[r2SCAN meta-GGA] Pd7Cu (Fm-3m, No. 225): largest phonon frequency in the Brillouin zone = 239 1/cm, centroid of the phonon DOS = 145 1/cm, Debye temperature from the first moment of the phonon density of states = 277 K, maximum phonon gap width Δω_max = 0 1/cm, E_ZPE = 26.9 meV per atom, specific heat cv at 298 K = 0.236 J/g·K
[r2SCAN meta-GGA] Cu2ZnO4 (I41/a): largest phonon frequency in the Brillouin zone = 672 1/cm, maximum longitudinal phonon frequency at the Gamma point = 663 1/cm, centroid of the phonon DOS = 360 1/cm, Debye temperature from the first moment of the phonon density of states = 690 K, maximum phonon gap width Δω_max = 118 1/cm, E_ZPE = 66.9 meV per atom
[DFT (PBEsol)] Cs4RbAuO2Te (P4/mmm, No. 123): lowest zone-centre optic mode frequency (negative when imaginary) = 26.16 1/cm
[r2SCAN meta-GGA] LaFe4Si4 (I4/m, No. 87): n(Si 3p) per atom summed over filled states = 2.9, centroid of the occupied Si 3p PDOS (EF = 0) = -4.01 eV
[DFT (PBEsol)] MgInGa4S8 (F-43m), -3% uniaxial strain along [111], other dimensions held: lowest zone-centre optic mode frequency (negative when imaginary) = 63.40 1/cm
[DFT (PBEsol)] Au3NbSe3Te (R3m): bulk modulus K = 35 GPa
[HSE06 hybrid DFT] Cs2AmO4 (I4/mmm, No. 139): computed band gap = 1.7 eV
[r2SCAN meta-GGA] Y6RuO12 (R-3, No. 148): avg. Bader vol. (Y) = 12.4 Å3, avg. Bader vol. (Ru) = 9.6 Å3, avg. Bader vol. (O) = 14.2 Å3
[r2SCAN meta-GGA] FePd5Pt6 (Immm, No. 71): computed band-gap energy (incl. SOC) = 0.00 eV
[r2SCAN meta-GGA] Y3Ge4(0 1 0) (Cmcm, No. 63), Y-terminated, with 2 Ge beneath: WF = 2.7 eV
[r2SCAN meta-GGA] CaLaO2(O2) (Cm, No. 8): shortest O–O distance = 1.34 angstrom, minimum lanthanum–oxygen bond distance d_min = 2.29 angstrom, minimum calcium–oxygen bond distance d_min = 2.35 angstrom
[MACE-MPA-0 (machine-learned potential)] YNaSSe (Cmmm): mean atomic volume = 24 Å^3/atom
[r²SCAN+U shifted to the HSE06 gap] Ag2MnF5 (C2/c, No. 15): lowest photon energy with direct absorption coefficient α_dir ≥ 1 μm⁻¹ = 3.74 eV, computed excess of the optical onset over the energy gap = 0.11 eV, lowest photon energy with direct absorption coefficient α_dir ≥ 10 μm⁻¹ = 3.86 eV, direct absorption coefficient at 589 nm = 0.00 per μm, theoretical maximum power conversion efficiency of a 0.5 μm thick solar cell from direct absorption = 0.4 %
[r2SCAN meta-GGA] LaIrSn2 (Cmcm): n(La 5d) per atom summed over filled states = 2.1, centroid of the occupied La 5d PDOS (EF = 0) = -2.28 eV, n(La 4f) per atom summed over filled states = 0.2, centroid of the occupied La 4f PDOS (EF = 0) = -1.57 eV, n(Ir 5d) per atom summed over filled states = 8.2, centroid of the occupied Ir 5d PDOS (EF = 0) = -2.58 eV
[r2SCAN meta-GGA] Ta7Fe6B8 (P6/m, No. 175): electric field gradient Vzz at Fe = -1.97 ×10²¹ V/m², quadrupole asymmetry parameter for iron = 0.72
[r2SCAN meta-GGA] La2Pt4Sn3Ge (P-4m2): electric field gradient Vzz at La = 1.76 ×10²¹ V/m², quadrupole asymmetry parameter for lanthanum = 0.62, magnitude of CQ(La) = 8.78 MHz, frequency of the uppermost La NQR line = 1.80 MHz, electric field gradient Vzz at Ge = -6.12 ×10²¹ V/m², quadrupole asymmetry parameter for germanium = 0.00
[HSE06 with spin–orbit coupling] Ag2SnSe2S (Cmc2_1, No. 36): undoped electrical conductivity over relaxation time along the a axis at 600 K = 0.0020 ×10¹⁸ per Ω m s, undoped electrical conductivity over relaxation time along the a axis at 900 K = 0.046 ×10¹⁸ per Ω m s, ratio of b-axis electrical conductivity to relaxation time at 600 K without doping = 0.0024 ×10¹⁸ per Ω m s, ratio of b-axis electrical conductivity to relaxation time at 900 K without doping = 0.056 ×10¹⁸ per Ω m s, undoped electrical conductivity over relaxation time along the c axis at 600 K = 0.0032 ×10¹⁸ per Ω m s, undoped electrical conductivity over relaxation time along the c axis at 900 K = 0.075 ×10¹⁸ per Ω m s
[r2SCAN meta-GGA] ScZr12Al3 (P4/mmm): imaginary part of the interband dielectric function at 0.5 eV = 86, imaginary part of the interband dielectric function at 0.75 eV = 70, imaginary part of the interband dielectric function at 1 eV = 50, imaginary part of the interband dielectric function at 1.25 eV = 41, imaginary part of the interband dielectric function at 1.5 eV = 32, imaginary part of the interband dielectric function at 2 eV = 22
[DFT (PBEsol)] MnNiGe (P6_3/mmc, No. 194), moments alternating up-down-up-down: magnetization M = 0.0 Bohr magnetons per atom
[r²SCAN+rVV10] hexagonal Sc5Ge3 (10-11)/tetragonal cobalt distannide (101) junction: interface separation energy = 2.14 J m⁻², shortest interatomic distance across the interface = 2.34 angstrom, CPD = -1.03 eV
[PBEsol with spin–orbit coupling] Zr2CSb (P6_3/mmc, No. 194): plasma frequency = 5.0 eV, Fermi velocity vF (rms) = 0.57 ×10⁶ m/s, Allen–Dynes logarithmically averaged phonon energy = 17 meV, Allen–Dynes root-mean-square phonon frequency ω2 = 28 meV, product λ⟨ω²⟩ of electron-phonon coupling strength and mean-square phonon energy = 390 meV², phonon energy at 50% of the integrated e-ph coupling strength λ = 17 meV
[DD-r²SCANH] C5H8F4N2O (C2/c, No. 15), biaxially strained by -0.75% in the (001) plane: computed smallest direct gap = 9.372 eV
[r²SCAN+rVV10 shifted to the HSE06 gap] K3Sr2NpS6 (C2/m, No. 12): RI (long-wavelength limit) = 2.11, electronic dielectric constant = 4.47, index of refraction n for 589 nm light = 2.28, long-wavelength birefringence = 0.094, Δn at 589 nm = 0.153, lowest photon energy with direct absorption coefficient α_dir ≥ 1 μm⁻¹ = 2.46 eV
[r2SCAN meta-GGA] EuCr2As2 (I4/mmm): centroid of the occupied As 4s PDOS (EF = 0) = -11.40 eV, n(As 4p) per atom summed over filled states = 3.8, centroid of the occupied As 4p PDOS (EF = 0) = -3.45 eV